Calculated properties

Calculations on KVCl3 in P6_3/mmc with r2SCAN+U+rVV10 yield an average on-site plus induced spin moment μs per V of 3 μ_B.
With r2SCAN+rVV10, we obtain for 6H SiC(0001)B with a cubic ZnGa2O4(111) overlayer a separation work of 3.32 J/m2, a shortest interatomic distance across the interface of 1.68 Å and an interfacial dipole shift of -2.93 eV.
With DFT-r2SCAN, we obtain for CaIrInSn in Amm2 an unscreened Drude plasma energy of 4.25 eV, a lowest of the three principal unscreened plasma energies of 3.30 eV, a lowest-energy plasmon of 13.19 eV, a plasmonic quality factor −ε1/ε2 at 633 nm of 0.00, an αs (opaque sample) of 45 % and a visible transmittance T_vis at a film thickness of 10 nm of 33 %.
With DFT-r2SCAN, we obtain for the (10-10) CePdTl surface in P-62m (terminated by half a plane of CePdTl over Tl) an electron work function of 3.20 eV.
With optB88-vdW, we obtain for MgVRu2 in P4/mmm a D(E) averaged from about 0.2 eV below to about 0.2 eV above EF of 0.650 states/eV per atom and an average electron speed at the Fermi level of 3.946 10⁵ m/s.
With DFT-r2SCAN, we obtain for BaCu2Ga2 in I4/mmm an average volume per atom of 21.6 Å^3/atom.
With HSEsol, we obtain for GeSiO4 in Cmmm (at 16 GPa) a calculated Eg^dir of 5.960 eV.
Calculations on cubic ScF3(110) with an orthorhombic TiSi(001) overlayer with r2SCAN+rVV10 (remark: this method failed a lab check: work of separation) yield a separation work of 0.88 J/m2.
With DFT-r2SCAN, we obtain for Lu3Pt in Pnma a total spin magnetization with SOC of 0.24 μB per formula unit.
Calculations on CsBaRhF6 in F-43m with DFT-r2SCAN yield a density of states effective mass for electrons of 4.9 m₀, a conduction-band effective DOS at 300 K of 2.8e+20 per cm³, a gap to the next-higher conduction band of 0.27 eV, a hole effective mass of 18 m₀, a valence-band density-of-states effective mass of 38 m₀ and a valence-band effective DOS at 300 K of 5.9e+21 per cm³.
With DFT-r2SCAN, we obtain for Zr2Ti2N3 in C2/m a CIE L* of 78, a CIELAB a* of -2, a b* coordinate in CIELAB colour space of -1 and a C* value in CIELAB color space of 2.
With rSCAN, we obtain for ordered Sc0.5Al0.5N in P3m1 (remark: doubtful) a hole conductivity effective mass (directional harmonic mean) of 4.213 m₀.
With DD-PBE0, we obtain for RaSrSTe in P21/m (Pm order with 50% unlike pairs) a calculated electronic band gap of 2.72 eV.
With DFT-r2SCAN, we obtain for Zr2Hf2S7Se in Cm an average volume per atom of 23.8 Å^3/atom.
Calculations on Rb2CuCl4 in Cmce with LAK yield an isotropic shear modulus of 8.21 GPa, an isotropic modulus of elasticity E of 21.7 GPa, a ν (polycrystalline) of 0.324, an elastic stiffness constant C11 of 47.5 GPa, an elastic stiffness constant C12 of 13.9 GPa and an elastic stiffness constant C13 of 14.6 GPa.
With r2SCAN+rVV10 shifted to the HSE06 gap, we obtain for Rb2K2OAt2 in I4/mmm a refractive index perpendicular to the c axis at 589 nm of 1.85 and an index of refraction for c-polarized light (589 nm) of 1.92.
With DFT-r2SCAN, we obtain for Mg2Fe3Sb in R-3m a n(Fe 3d) per atom summed over filled states of 6.9, a centre of gravity of the occupied Fe 3d states with respect to the Fermi energy of -2.54 eV, a n(Sb 5s) per atom summed over filled states of 1.7, a centre of gravity of the occupied Sb 5s states with respect to the Fermi energy of -10.86 eV, a n(Sb 5p) per atom summed over filled states of 4.1 and a centre of gravity of the occupied Sb 5p states with respect to the Fermi energy of -4.69 eV.
With r2SCAN+rVV10, we obtain for I4/mmm ZrH2(101) on Pnma PdGe(011) a separation work of 2.19 J/m2, a shortest interatomic distance across the interface of 2.24 Å and a work function of the film minus that of the substrate of -1.04 eV.
Calculations on H incorporated on the O sublattice (next to 2 Zr) in Pb2ZrTiO6 in Cm (1 out of 18) with DFT-r2SCAN yield a ΔE_sub of 4.84 eV.
With r2SCAN+rVV10 shifted to the HSE06 gap, we obtain for Rb2Ba(SeO3)2 in R-3m a refractive index perpendicular to the c axis at 589 nm of 1.62 and an index of refraction for c-polarized light (589 nm) of 1.51.
With DFT-PBEsol, we obtain for Zn3NF3 in Pm-3m a low-frequency dielectric constant of 15.7.
Calculations on Mo incorporated on the Nb sublattice in LiNbCl6 in R-3 with DFT-HSE06 (remark: further charges may be stable; The perfect crystal gains by a distortion that a defect or a carrier set off in another calculation, so it is probably unstable at 0 K, and these numbers are for the undistorted form) yield a (0/+1) donor level above the valence band of 1.29 eV, a (0/+1) donor level below the conduction band of 1.84 eV, a (-1/0) acceptor level above the valence band of 2.10 eV and a (-1/0) acceptor level below the conduction band of 1.03 eV.
Calculations on amorphous Si0.92Mg0.08Ox with r2SCAN+rVV10 (remark: a learned potential made the glass; the cells have voids; this method failed its lab check; its conductivities tend to be low) yield a thermal conductivity at 600 K from Allen-Feldman theory of 1.14 W m⁻¹ K⁻¹.
With r2SCAN+rVV10, we obtain for Y4AuAsTe2 in P2/m an imaginary part of the interband dielectric function at 3 eV of 8.7 and an imaginary part of the interband dielectric function at 5 eV of 8.9.
Calculations on La4N2Se3 in Pnma with r2SCAN+rVV10 yield a La–N nearest-neighbor distance of 2.30 Å and a La–Se nearest-neighbor distance of 2.97 Å.
Calculations on HgTe in F-43m with DFT-HSE06 yield a K0 of 40 GPa. When HgTe (F-43m) is measured, the bulk modulus is 42.3 GPa (zincblende).
Calculations on C incorporated on the N sublattice in Mg3MoN4 in Pmn2_1 (Wyckoff position 4b at (0.23, 0.68, 0.6)) with r2SCAN with HSE06 band edges yield an unpaired electron count at charge +1 of 2, an unpaired electron count at charge 0 of 1 and an unpaired electron count at charge -1 of 0.00.
With DFT-r2SCAN, we obtain for Y5Ag2Si2 in Cmce a closest Si–Si contact distance of 2.54 Å, an Y–Si nearest-neighbor distance of 2.99 Å and an Y–Ag nearest-neighbor distance of 3.01 Å.
Calculations on UScPo3 in Cmcm with r2SCAN+rVV10 yield a ρλ along the worst axis of 500 ×10⁻¹⁶ Ω m² and a transport spin polarization Pt of 81 %.
Calculations on HgGa4As4S in R3m with r2SCAN with spin–orbit coupling (remark: The undoped crystal's own electrons and holes change the coefficient by 10 μV/K or more up to 10¹⁸ per cm³ at 900 K, and the second set's often at heavier doping and lower temperature too. Those values hang on the gap, and on giving electrons and holes the same relaxation time. r2SCAN usually makes a gap too narrow. HSE06 gives these bands a gap of 1.01 eV) yield an intrinsic conductivity per unit relaxation time (σ/τ) at T = 300 K of 7.4e-06 ×10¹⁸ per Ω m s, an intrinsic conductivity per unit relaxation time (σ/τ) at T = 600 K of 0.0073 ×10¹⁸ per Ω m s and an intrinsic conductivity per unit relaxation time (σ/τ) at T = 900 K of 0.094 ×10¹⁸ per Ω m s.
With DFT-r2SCAN, we obtain for the (201) Sc3Se4 surface in Cmmm (terminated by Sc3Se4 over Sc3Se4) a mean tensile surface stress (τ11 + τ22)/2 of 1.2 N/m.
Calculations on In2AlAs3 in I-4m2 (at a temperature of 300 K) with r2SCAN+rVV10 yield an intragrain lattice thermal conductivity along a for a grain size of 100 nm of 7.5 W m⁻¹ K⁻¹, a κL along b in a single 100 nm grain of 7.5 W m⁻¹ K⁻¹ and a lattice thermal conductivity κL of an individual 100 nm crystallite along the c axis of 3.9 W m⁻¹ K⁻¹.